DFT-PBEsol gives Nb4N5 (I4/m) a volume of the conventional unit cell (Z = 2) of 198.7 Å³ and a volume per atom of 11.04 Å³. DFT-PBEsol predicts that V<sub>2</sub>FeNi<sub>3</sub>Zn<sub>6</sub> intermetallic (I4mm) (remark: doubtful) has a volume of the unit cell of 292.6 Å³, a number of formula units Z of 2 and a volume per atom of 12.19 Å³. r2SCAN+rVV10 gives the thallium lead telluride Tl<sub>4</sub>PbTe<sub>3</sub> (R-3m) a unit-cell volume (hexagonal axes, Z = 3) of 827.0 Å³. DFT-r2SCAN predicts that the calcium lanthanum telluride Ca<sub>3</sub>LaTe<sub>4</sub> (Cmmm) has a conventional cell volume (16 atoms) of 526.2 Å³. DFT-PBE predicts that HfTiSi4 (F222) has a volume of the unit cell (24 atoms) of 366.3 Å³. OFR2 gives ScHf<sub>3</sub>Ti<sub>2</sub> intermetallic (Amm2) a cell volume (12 atoms) of 244.8 Å³. DFT-r2SCAN gives the yttrium gold oxide YAuO<sub>2</sub> (R-3m) a volume of the conventional unit cell (hexagonal axes, Z = 3) of 198.0 Å³. SevenNet-l3i5 (machine-learned potential) gives V2TaNbO8 (C222) a cell volume V (24 atoms) of 308.0 Å³. HSEsol predicts that the barium mercury cadmium sulfide BaHg<sub>3</sub>Cd<sub>8</sub>S<sub>12</sub> (P1) has a unit cell volume of 618.5 Å³ and a number of atoms in the cell of 24. SevenNet-0 (machine-learned potential) gives the barium scandium hafnium oxide Ba<sub>3</sub>Sc<sub>2</sub>HfO<sub>9</sub> (P-3m1) a conventional cell volume (15 atoms) of 224.3 Å³. MACE-MPA-0+D3(BJ) (machine-learned potential) gives C<sub>2</sub>ZnN<sub>2</sub> (I-42d) (remark: doubtful: it relaxed to a cell whose proportions differ from the given one's by over 8%) a cell volume V of 783.9 Å³ and a number of atoms in the cell of 40. r2SCAN+rVV10 predicts that C<sub>12</sub>H<sub>11</sub>N<sub>3</sub>O<sub>2</sub> (P-1) has a volume of the conventional unit cell of 517.4 Å³ and a number of atoms in the cell of 56. DFT-r2SCAN predicts that the gadolinium cobalt boride GdCo<sub>4</sub>B<sub>4</sub> (P4<sub>2</sub>/n) has a unit cell volume of 181.4 Å³, a number of atoms in the cell of 18 and a volume per atom of 10.08 Å³. r2SCAN+rVV10 predicts that the barium bismuth selenide Ba<sub>6</sub>Bi<sub>3</sub>Se<sub>2</sub> (I4/mmm) has a unit-cell volume (Z = 2) of 1008 Å³ and a volume per atom of 45.84 Å³. SevenNet-0 (machine-learned potential) predicts that the lithium magnesium tin sulfide Li<sub>2</sub>MgSnS<sub>4</sub> (Pc) has a cell volume of 365.9 Å³ and a number of formula units Z of 2. DFT-PBEsol gives LaYO<sub>3</sub> (lanthanum yttriate) (R-3) a cell volume V (hexagonal axes) of 470.2 Å³ and a number of atoms in the cell of 30. rVV10 predicts that YIn3 (P63/mmc) has a unit-cell volume of 205.8 Å³ and a number of atoms in the cell of 8. DFT-HSE06 gives SmIr2Sn2 (I4/mmm) a unit cell volume of 221.0 Å³, a number of atoms in the cell of 10 and a volume per atom of 22.10 Å³. DFT-PBEsol predicts that TiP-type hafnium monophosphide (P6<sub>3</sub>/mmc) has a unit-cell volume of 141.0 Å³ and a number of atoms in the cell of 8. MACE-MPA-0 (machine-learned potential) predicts that MgAl<sub>4</sub> intermetallic (I4/mmm) has a unit cell volume of 175.5 Å³ and a number of atoms in the cell of 10. SevenNet-0 (machine-learned potential) gives the hafnium zinc indium nitride Hf<sub>4</sub>ZnInN<sub>2</sub> (P-6m2) a unit cell volume (8 atoms) of 130.4 Å³. GFN1-xTB (tight binding) gives ordered AlP<sub>0.25</sub>As<sub>0.5</sub>Sb<sub>0.25</sub> (P-4m2) a unit-cell volume of 179.1 Å³, a number of atoms in the cell of 8 and a volume per atom of 22.39 Å³. DFT-HSE06 gives PdPtP4 (P21/c) a volume of the unit cell (Z = 2) of 185.0 Å³. DFT-PBEsol gives the tungsten chromium silicide WCrSi (I4/mmm) a cell volume V (Z = 4) of 170.5 Å³. DFT-r2SCAN predicts that Cu<sub>3</sub>VO<sub>4</sub> (copper(I) orthovanadate) (I-42m) has a cell volume (Z = 2) of 183.4 Å³. DFT-PBE predicts that the tantalum molybdenum silicide Ta<sub>2</sub>MoSi<sub>6</sub> (Immm) has a volume of the conventional unit cell (Z = 2) of 259.5 Å³ and a volume per atom of 14.42 Å³. r2SCAN+U predicts that the scandium hafnium vanadium oxide Sc<sub>2</sub>HfVO<sub>6</sub> (R3) has a unit cell volume (hexagonal axes) of 352.8 Å³ and a number of formula units Z of 3. PET-OMat-S+D3(BJ) (machine-learned potential) gives MgLaNS (P4/mmm) a cell volume (4 atoms) of 74.32 Å³ and a volume per atom of 18.58 Å³. DFT-r2SCAN predicts that ordered Hf<sub>0.4</sub>Zr<sub>0.2</sub>Ti<sub>0.4</sub>OsIrAl (P4mm) has a cell volume V (20 atoms) of 297.0 Å³. rev-vdW-DF2 gives ordered Cd<sub>0.5</sub>Zn<sub>0.5</sub>In<sub>2</sub>SnAs<sub>4</sub> (C2) a unit cell volume (32 atoms) of 898.9 Å³. DFT-r2SCAN predicts that Mg3Ta3W2Au4 (P4/mmm) has a conventional cell volume (Z = 2) of 416.9 Å³. mBEEF predicts that Pt<sub>2</sub>Fe<sub>5</sub>Pd intermetallic (I4/mmm) has a unit cell volume of 211.2 Å³, a number of formula units Z of 2 and a volume per atom of 13.20 Å³.